Within MACE-MPA-0 (machine-learned potential), Au₆Sn₅ (space group C2/m) is found to have a volume of the conventional unit cell of 504.2 Å³ and a number of atoms in the cell of 22. AuCo₄Cu₃Ni₂Pt₆ (space group P1) was studied in MACE-MPA-0 (machine-learned potential), where its volume of the conventional unit cell equals 217.9 Å³ and its number of atoms in the cell equals 16. Ga₆La₃ScTi₅ (space group F222) was studied in MACE-MPA-0 (machine-learned potential), where its volume of the conventional unit cell (Z = 4) equals 1327 Å³. Ir₂SrZn (space group R-3m) was studied in vdW-DF-cx, where its volume of the conventional unit cell (hexagonal axes, 12 atoms) equals 263.5 Å³. TlInCuCl2Br2 (space group I4mm) was studied in DFT (PBEsol), where its volume of the conventional unit cell (Z = 2) equals 352.2 Å³ and its volume per atom equals 25.16 Å³. Within r2SCAN meta-GGA, Ti3FeAs2 (space group Pmc21) is found to have a volume of the conventional unit cell of 180.7 Å³ and a number of atoms in the cell of 12. Within DFT (PBE), InRhS2 (space group R3m) is found to have a volume of the conventional unit cell (hexagonal axes) of 239.8 Å³ and a number of formula units Z of 3. GeNbPt (space group P2₁/m) was studied in DFT (PBEsol), where its volume of the conventional unit cell (Z = 2) equals 95.12 Å³. BCaNPt (space group P4/nmm) was studied in r2SCAN meta-GGA, where its volume of the conventional unit cell equals 108.9 Å³, its number of atoms in the cell equals 8 and its volume per atom equals 13.61 Å³. Within r2SCAN meta-GGA, famatinite Cu₃S₄Sb (space group I-42m) is found to have a volume of the conventional unit cell (Z = 2) of 309.9 Å³. Within DFT-LDA, MoSbTe₆Ti₂ (space group P-3m1) is found to have a volume of the conventional unit cell (Z = 2) of 495.8 Å³. orthorhombic SbZn (space group Pbca) was studied in rev-vdW-DF2, where its volume of the conventional unit cell equals 396.6 Å³ and its number of atoms in the cell equals 16. Al₃Pt₂ (space group P-3m1) was studied in CHGNet 0.3.0 (machine-learned potential), where its volume of the conventional unit cell equals 81.52 Å³ and its number of formula units Z equals 1. Within r2SCAN+D3(BJ), Nb₅Si₄Ta (space group P4/m) is found to have a volume of the conventional unit cell (10 atoms) of 155.9 Å³. Fe₃NiW₂ (space group P6₃/mmc) was studied in DFT (PBE), where its volume of the conventional unit cell equals 148.3 Å³ and its number of formula units Z equals 2. MnSbS3 (space group Pnma) was studied in r2SCAN+rVV10, where its volume of the conventional unit cell (20 atoms) equals 416.0 Å³ and its volume per atom equals 20.80 Å³. Within r2SCAN meta-GGA, MoV2C2 (space group R-3m) is found to have a volume of the conventional unit cell (hexagonal axes) of 160.8 Å³ and a number of formula units Z of 3. Within PET-OMat-S (machine-learned potential), CoSe₈Ti₄ (space group C2/m) is found to have a volume of the conventional unit cell (26 atoms) of 521.2 Å³. Within r2SCAN+rVV10, In₇Pd₆Rh₂Zn (space group Fd-3m) is found to have a volume of the conventional unit cell of 2121 Å³ and a number of atoms in the cell of 128. Within MS-PBEl, CeCuAl3 (space group Fmm2) is found to have a volume of the conventional unit cell of 376.4 Å³ and a number of formula units Z of 4. Within DFT (PBEsol), BaCsInP₂ (space group P-4m2) is found to have a volume of the conventional unit cell (5 atoms) of 203.0 Å³ and a volume per atom of 40.60 Å³. Within r2SCAN+D3(BJ), AsBInP (space group R3m) is found to have a volume of the conventional unit cell (hexagonal axes, 12 atoms) of 217.0 Å³. Within PET-OMat-S+D3(BJ) (machine-learned potential), Al₃As₂N (space group I-4m2) is found to have a volume of the conventional unit cell of 211.3 Å³ and a number of formula units Z of 2. Within DFT (PBEsol), In4C3 (space group R-3m) is found to have a volume of the conventional unit cell (hexagonal axes, 21 atoms) of 351.2 Å³.